First-principles data

At the PBEsol+DMFT at 600 K with a fixed double counting, paramagnetic level, Tb2FeNiSi2 in Pmn21 (double counting: fixed, kelvin: 600) (remark: 4f levels left out; 4f moments left out) shows a PM-state E_gap (DMFT) of 0.0 eV, a DMFT mass enhancement of 1.70, a γ_DMFT per f.u. of 20.8 mJ/(mol K²), a maximum persistent local magnetic moment along one axis in the paramagnetic state (DMFT) of 1.14 μ_B and a largest DMFT instantaneous local moment m_inst along the spin quantisation axis of 2.08 μ_B.

At the PBEsol+DMFT at 600 K with a fixed double counting, paramagnetic level, Ni₂Pd₃ in C2/c, #15 shows a PM-state E_gap (DMFT) of 0.0 eV, a largest DMFT instantaneous local moment m_inst along the spin quantisation axis of 1.06 μ_B and a maximum persistent local magnetic moment along one axis in the paramagnetic state (DMFT) of 0.70 μ_B.

At the PBEsol+DMFT at 600 K with a fixed double counting, paramagnetic level, V₂Ni₂In in P4/mbm, #127 (double counting: fixed, bands: pbesol, kelvin: 600) shows a PM-state E_gap (DMFT) of 0.0 eV, a DMFT mass enhancement of 1.74, a γ_DMFT per f.u. of 21.1 mJ/(mol K²), a maximum persistent local magnetic moment along one axis in the paramagnetic state (DMFT) of 0.72 μ_B and a largest DMFT instantaneous local moment m_inst along the spin quantisation axis of 2.08 μ_B.

At the PBEsol+DMFT at 600 K with a fixed double counting, paramagnetic level, CaCo2N2 in P-3m1 (double counting: fixed, bands: pbesol, kelvin: 600) shows a PM-state E_gap (DMFT) of 0.0 eV, a DMFT mass enhancement of 1.72, a γ_DMFT per f.u. of 19.1 mJ/(mol K²), a maximum persistent local magnetic moment along one axis in the paramagnetic state (DMFT) of 0.55 μ_B and a largest DMFT instantaneous local moment m_inst along the spin quantisation axis of 1.69 μ_B.